Crystal & Symmetry & Case & Theory & Remark & Result \\
\hline
perovskite Ti$_3$AlN & - & +3% biaxial strain in the (111) plane, other dimensions held & DFT-PBEsol & - & energy relative to the unstrained structure 26.94 meV per atom; mean in-plane stress σ$_∥$ (positive = tensile) 9.955 GPa \\
Li$_8$CdTl$_3$ & Cm, monoclinic & - & DFT-r2SCAN & - & real part of the dielectric constant at a wavelength of 633 nm -7.5; optical dielectric constant (imaginary part, 633 nm) 9.1 \\
CrS & P6$_3$/mmc, hexagonal & -1.2% biaxial strain in the (0001) plane & DFT-HSE06 & - & total magnetic moment per atom 0.00 μ_B/atom \\
ZrCuSn & Pnma, orthorhombic & neutral Zr-site vacancy (V$_{Zr}$), Zr-rich & DFT-r2SCAN & - & energy of formation with atoms fixed at their unrelaxed positions 2.50 eV; change in total magnetic moment 0.0 μ_B \\
BaHgO$_2$ & R$\bar{3}$m, rhombohedral & - & DFT-r2SCAN & - & enthalpy of formation -1.78 eV/atom \\
HfZrSi$_2$O$_8$ & Pm, monoclinic & - & DFT-r2SCAN & - & cell volume per atom 10.7 A^3/atom \\
(01$\bar{1}$2) Ca$_2$PF surface & R$\bar{3}$m, rhombohedral & - & DFT-r2SCAN & perhaps lowered by a distortion & γ$_{surf}$ 0.35 J/m^2 \\
kesterite AgCuZnSnSe$_4$ & - & - & r²SCAN+rVV10 with HSE06 band edges & only lower bounds & Fermi-level limit for hole doping measured upward from the top of the valence band 0.14 eV; E$_C$ − E$_F$ at the n-type dopability limit 0.14 eV \\